Q: What does PET-OMat-S (machine-learned potential) give for orthorhombic Ga2AlPAs2 in Imm2, #44?
A: The unit cell volume (Z = 2) is 272.5 Å³.

Q: What does r2SCAN give for tetragonal Ti2TaAlRu4 in P4/mmm, #123?
A: The unit cell volume (Z = 1) is 116.3 Å³ and the volume per atom is 14.54 Å³.

Q: What does PBEsol give for rhombohedral Ba2Pt6GeAs in R-3m, #166?
A: The unit cell volume (hexagonal axes, 30 atoms) is 639.1 Å³ and the volume per atom is 21.30 Å³.

Q: What does r2SCAN give for orthorhombic Na2Li2B2O5 in Cmcm, #63?
A: The unit cell volume (44 atoms) is 436.9 Å³ and the volume per atom is 9.930 Å³.

Q: What does r2SCAN give for Hf3Cu4Sn4 in I-42m?
A: The unit cell volume (Z = 2) is 457.4 Å³ and the volume per atom is 20.79 Å³.

Task: estimate the r2SCAN result for orthorhombic HfTi2Fe3Rh3Ga3 in Imm2, #44.
Answer: unit cell volume (24 atoms) 322.8 Å³ and volume per atom 13.45 Å³

Task: estimate the PBE result for orthorhombic Ta3Ge2Si4 in C222, #21.
Answer: unit cell volume (18 atoms) 274.3 Å³

Q: What does PET-OMat-S (machine-learned potential) give for InSbNAs in P3m1?
A: The unit cell volume is 93.47 Å³ and the number of formula units Z is 1.

Task: estimate the r2SCAN result for cubic LaSrMgIn in F-43m, #216.
Answer: unit cell volume 521.8 Å³, number of atoms in the cell 16 and volume per atom 32.61 Å³

Task: estimate the PBEsol result for monoclinic GeSi2O6 in C2, #5.
Answer: unit cell volume (Z = 2) 236.3 Å³

Task: estimate the HSE06+D3 result for monoclinic CaCdI4 in C2/m, #12.
Answer: unit cell volume (Z = 2) 476.5 Å³

Q: What does LDA give for Ba2ZrPdO6 in Fm-3m?
A: The unit cell volume (Z = 4) is 528.4 Å³.

Task: estimate the r2SCAN result for rhombohedral Ti5CS4 in R-3m, #166.
Answer: unit cell volume (hexagonal axes) 416.1 Å³, number of formula units Z 3 and volume per atom 13.87 Å³

Q: What does Stillinger-Weber (force field) give for Cd4Zn2S3Se3 in P3m1?
A: The unit cell volume is 294.0 Å³ and the number of formula units Z is 1.

Q: What does r2SCAN+D4 give for α-lithium metaaluminate in R-3m, #166?
A: The unit cell volume (hexagonal axes, 12 atoms) is 94.92 Å³ and the volume per atom is 7.910 Å³.

Q: What does r2SCAN give for δ′-niobium mononitride?
A: The unit cell volume (Z = 2) is 42.62 Å³ and the volume per atom is 10.65 Å³.

Q: What does PET-OMat-S+D3(BJ) (machine-learned potential) give for wurtzstannite copper zinc tin sulfide?
A: The unit cell volume is 312.4 Å³ and the number of formula units Z is 2.

Q: What does r2SCAN+D3(BJ) give for hexagonal ordered In0.25Al0.75Se in P63mc, #186?
A: The unit cell volume (16 atoms) is 415.4 Å³ and the volume per atom is 25.96 Å³.

Task: estimate the HSE06 result for Cs2RbCrF6 in Fm-3m.
Answer: unit cell volume 790.9 Å³ and number of atoms in the cell 40

Task: estimate the r2SCAN+rVV10 result for μ-phase Ta6Ni7.
Answer: unit cell volume (hexagonal axes) 526.9 Å³ and number of formula units Z 3

Q: What does PBEsol give for rhombohedral NiPdO2 in R-3m, #166?
A: The unit cell volume (hexagonal axes) is 125.3 Å³ and the number of formula units Z is 3.

Q: What does r2SCAN+U give for low-temperature orthorhombic La2NiO4?
A: The unit cell volume is 382.2 Å³ and the number of formula units Z is 4.

Task: estimate the PBEsol result for Ba2ZrTiO6 in Fm-3m.
Answer: unit cell volume 550.9 Å³ and number of atoms in the cell 40

Q: What does PET-OMat-S (machine-learned potential) give for orthorhombic Zr2TiRh3 in Immm, #71?
A: The unit cell volume is 207.5 Å³, the number of atoms in the cell is 12 and the volume per atom is 17.29 Å³.